Calculated properties

r2SCAN shifted to the HSE06 gap predicts that Cs3AgCa2F9 in C2/m has a n(0) of 1.55, an ion-clamped dielectric constant of 2.40, a refractive index at 589 nm of 1.57, an optical anisotropy Δn in the long-wavelength limit of 0.036, a double refraction for 589 nm light of 0.040 and a direct-transition absorption onset at α = 1 × 10⁴ cm⁻¹ of 4.31 eV. r2SCAN+rVV10 gives BaAg2BiS4 in I-42m a N(E_F) of 0.24 per eV per atom. r2SCAN+rVV10 predicts that NH4VO2(HPO4) in Pca21 has an electric field gradient (EFG) V_zz at nitrogen nuclei of -0.40 ×10²¹ V/m², a N-site field-gradient asymmetry parameter of 0.77, an abs(C_Q) for N of 0.200 MHz, a highest NQR transition frequency for N of 0.189 MHz, an electric field gradient (EFG) V_zz at vanadium nuclei of -5.53 ×10²¹ V/m² and a V-site field-gradient asymmetry parameter of 0.46. MACE-MPA-0 (machine-learned potential) gives In2ZnSiO4 in C2/m a bulk elastic modulus of 120 GPa. TM predicts that NbWRu2Co2 in Imm2 has a theoretical bandgap energy of 0.0 eV. DFT (r2SCAN) gives La6Mg5Sn in Cmmm a bandwidth of hyperbolic dispersion of 0.00 eV and an interband ε_2 averaged over 800–2500 nm of 32. GW (G0W0@r2SCAN) predicts that MgHfO3 in R-3 has a theoretical smallest direct gap of 7.62 eV, a quasiparticle renormalization factor Z at the VBM of 0.79, a Z(CBM) of 0.84, a theoretical E_g^SOC of 7.59 eV and a theoretical lowest direct bandgap including spin-orbit interaction of 7.59 eV. DFT (r2SCAN) gives LaAl3Si2 in P6/mmm a volume of 19 A^3/atom.